{"compound": "TlAgMoO5", "space_group": "C2/c", "method": "DFT-r2SCAN", "energy above the convex hull [meV/atom]": 43, "cohesive energy of the solid [eV atom⁻¹]": 4.40, "volumetric mass density [g/cc]": 6.38, "E_form (SOC) [eV atom⁻¹]": -1.288}
{"compound": "Ca₃ZnPu₂N₆", "space_group": "No. 12", "method": "DFT-r2SCAN", "energy above the convex hull [meV/atom]": 14, "cohesive energy of the solid [eV atom⁻¹]": 4.73, "volumetric mass density [g/cc]": 7.26, "E_form (SOC) [eV atom⁻¹]": -1.186}
{"compound": "C₁₂H₁₉N₃O₃", "space_group": "No. 4", "method": "r2SCAN+rVV10", "energy above the convex hull [meV/atom]": 110, "cohesive energy of the solid [eV atom⁻¹]": 4.63, "volumetric mass density [g/cc]": 1.32}
{"compound": "TlAg₃Cl₂F₆", "space_group": "No. 12", "method": "DFT-r2SCAN", "energy above the convex hull [meV/atom]": 48, "cohesive energy of the solid [eV atom⁻¹]": 2.85, "volumetric mass density [g/cc]": 5.67, "E_form (SOC) [eV atom⁻¹]": -1.291}
{"compound": "vacancy-ordered double perovskite Rb2SnBr6", "space_group": "Fm-3m", "method": "r2SCAN+rVV10", "energy above the convex hull [meV/atom]": 0.0, "cohesive energy of the solid [eV atom⁻¹]": 2.96, "volumetric mass density [g/cc]": 4.30, "E_form (SOC) [eV atom⁻¹]": -1.395}
{"compound": "Cs₂RbBi₂", "space_group": "No. 15", "method": "r2SCAN+rVV10", "energy above the convex hull [meV/atom]": 34, "cohesive energy of the solid [eV atom⁻¹]": 2.00, "volumetric mass density [g/cc]": 5.20, "E_form (SOC) [eV atom⁻¹]": -0.543}
{"compound": "CuScSnSe₃", "space_group": "No. 63", "method": "DFT-r2SCAN", "energy above the convex hull [meV/atom]": 50, "cohesive energy of the solid [eV atom⁻¹]": 4.10, "volumetric mass density [g/cc]": 5.85, "E_form (SOC) [eV atom⁻¹]": -0.968}
{"compound": "CuScS₂", "space_group": "No. 160", "method": "DFT-r2SCAN", "energy above the convex hull [meV/atom]": 32, "cohesive energy of the solid [eV atom⁻¹]": 4.92, "volumetric mass density [g/cc]": 3.87}
{"compound": "Nd3CBr5", "space_group": "P-1", "method": "r2SCAN+rVV10", "remark": "4f levels left out", "energy above the convex hull [meV/atom]": 0.0, "volumetric mass density [g/cc]": 5.17}
{"compound": "LiThF₅", "space_group": "No. 88", "method": "DFT-r2SCAN", "energy above the convex hull [meV/atom]": 0.0, "cohesive energy of the solid [eV atom⁻¹]": 5.80, "volumetric mass density [g/cc]": 5.89, "E_form (SOC) [eV atom⁻¹]": -4.097}
{"compound": "C₄H₉NO₄S", "space_group": "No. 7", "method": "r2SCAN+rVV10", "energy above the convex hull [meV/atom]": 98, "cohesive energy of the solid [eV atom⁻¹]": 4.37, "volumetric mass density [g/cc]": 1.59}
{"compound": "Yb2Zr4O11", "space_group": "Cm", "method": "DFT-r2SCAN", "energy above the convex hull [meV/atom]": 0.0, "cohesive energy of the solid [eV atom⁻¹]": 7.10, "volumetric mass density [g/cc]": 7.20, "E_form (SOC) [eV atom⁻¹]": -3.696}
{"compound": "Sr₃FeScO₆", "space_group": "No. 167", "method": "r2SCAN+U", "energy above the convex hull [meV/atom]": 11, "volumetric mass density [g/cc]": 5.07}
{"compound": "Ba₃SrIrO₆", "space_group": "No. 167", "method": "DFT-r2SCAN", "energy above the convex hull [meV/atom]": 0.0, "cohesive energy of the solid [eV atom⁻¹]": 5.37, "volumetric mass density [g/cc]": 7.08, "E_form (SOC) [eV atom⁻¹]": -2.466}
{"compound": "Sr₃MgGe₂O₈", "space_group": "No. 164", "method": "DFT-r2SCAN", "energy above the convex hull [meV/atom]": 19, "cohesive energy of the solid [eV atom⁻¹]": 5.37, "volumetric mass density [g/cc]": 4.91}
{"compound": "NaSrSmCl₆", "space_group": "No. 163", "method": "r2SCAN+rVV10", "remark": "4f levels left out", "energy above the convex hull [meV/atom]": 55, "volumetric mass density [g/cc]": 3.02}
{"compound": "C₂₆H₃₆MnN₂O₁₄", "space_group": "No. 2", "method": "r2SCAN+rVV10", "energy above the convex hull [meV/atom]": 146, "cohesive energy of the solid [eV atom⁻¹]": 4.76, "volumetric mass density [g/cc]": 1.58}
{"compound": "Pb2ThF8", "space_group": "C2/m", "method": "r2SCAN+rVV10", "energy above the convex hull [meV/atom]": 38, "cohesive energy of the solid [eV atom⁻¹]": 5.24, "volumetric mass density [g/cc]": 8.27, "E_form (SOC) [eV atom⁻¹]": -3.386}
{"compound": "CsMnP4O12", "space_group": "P21", "method": "r2SCAN+U", "energy above the convex hull [meV/atom]": 0.0, "volumetric mass density [g/cc]": 3.22}
{"compound": "Tl₂ZrSi₃O₉", "space_group": "No. 176", "method": "DFT-r2SCAN", "energy above the convex hull [meV/atom]": 0.0, "cohesive energy of the solid [eV atom⁻¹]": 6.07, "volumetric mass density [g/cc]": 5.53, "E_form (SOC) [eV atom⁻¹]": -2.749}
{"compound": "CoMn₂V₃(PO₄)₆", "space_group": "No. 1", "method": "r2SCAN+U", "energy above the convex hull [meV/atom]": 24, "volumetric mass density [g/cc]": 3.39}
{"compound": "Ra2ZnN2", "space_group": "I4/mmm", "method": "DFT-r2SCAN", "energy above the convex hull [meV/atom]": 0.0, "cohesive energy of the solid [eV atom⁻¹]": 3.24, "volumetric mass density [g/cc]": 7.42, "E_form (SOC) [eV atom⁻¹]": -0.452}
{"compound": "Cs₂LiTi₃F₁₂", "space_group": "No. 166", "method": "r2SCAN+U", "energy above the convex hull [meV/atom]": 0.0, "volumetric mass density [g/cc]": 3.72}
{"compound": "LiYbO₂", "space_group": "No. 141", "method": "DFT-r2SCAN", "energy above the convex hull [meV/atom]": 14, "cohesive energy of the solid [eV atom⁻¹]": 5.23, "volumetric mass density [g/cc]": 7.35, "E_form (SOC) [eV atom⁻¹]": -2.944}
{"compound": "SrScInBr6", "space_group": "P-31c", "method": "r2SCAN+rVV10", "energy above the convex hull [meV/atom]": 49, "cohesive energy of the solid [eV atom⁻¹]": 3.76, "volumetric mass density [g/cc]": 3.83}
{"compound": "TiMnIrAl", "space_group": "No. 119", "method": "DFT-r2SCAN", "energy above the convex hull [meV/atom]": 0.0, "cohesive energy of the solid [eV atom⁻¹]": 5.40, "volumetric mass density [g/cc]": 9.28, "E_form (SOC) [eV atom⁻¹]": -0.741}
{"compound": "Li₃Y₂TiS₆", "space_group": "No. 12", "method": "DFT-r2SCAN", "energy above the convex hull [meV/atom]": 34, "cohesive energy of the solid [eV atom⁻¹]": 4.87, "volumetric mass density [g/cc]": 3.17}
{"compound": "CuAuS₄", "space_group": "No. 11", "method": "DFT-r2SCAN", "energy above the convex hull [meV/atom]": 37, "cohesive energy of the solid [eV atom⁻¹]": 3.29, "volumetric mass density [g/cc]": 5.50, "E_form (SOC) [eV atom⁻¹]": -0.109}
{"compound": "C₄H₅ON₂I", "space_group": "No. 2", "method": "r2SCAN+rVV10", "energy above the convex hull [meV/atom]": 380, "cohesive energy of the solid [eV atom⁻¹]": 4.41, "volumetric mass density [g/cc]": 2.46, "E_form (SOC) [eV atom⁻¹]": -0.068}
{"compound": "NaHoS₂", "space_group": "No. 166", "method": "DFT-r2SCAN", "remark": "4f levels left out", "energy above the convex hull [meV/atom]": 0.0, "volumetric mass density [g/cc]": 4.69}
{"compound": "CuNi₂(PO₄)₂", "space_group": "No. 2", "method": "r2SCAN+U", "energy above the convex hull [meV/atom]": 13, "volumetric mass density [g/cc]": 4.33}
{"compound": "Ca₂Ag₃RuO₆", "space_group": "No. 12", "method": "DFT-r2SCAN", "energy above the convex hull [meV/atom]": 0.0, "cohesive energy of the solid [eV atom⁻¹]": 4.56, "volumetric mass density [g/cc]": 5.58}